Simulation summary

Task: estimate the r²SCAN result for PdCu₂Ag (Cmmm, no. 65).
Answer: absolute value of eQV_zz/h at the copper nucleus 8.22 MHz, maximum copper nuclear quadrupole resonance (NQR) frequency 4.48 MHz, electric field gradient (EFG) Vzz at silver nuclei -3.53 ×10²¹ V/m² and (Vxx − Vyy)/Vzz at the Ag site 0.40

Task: estimate the PET-OMat-S (machine-learned potential) result for Mo₃B₄ (Immm, no. 71).
Answer: lowest ω_opt(Γ) (< 0 if imaginary) 122.0 cm⁻¹